DFT results

Compound	Method	Remark	Calculated energy gap excluding band tails [eV]
a-Te0.348S0.322Si0.13Ge0.1Sb0.1	r2SCAN+D3	a learned potential made the glass	1.468
a-Se0.535Sb0.19Ge0.18Te0.094	DFT-HSE06	a learned potential made the glass	2.024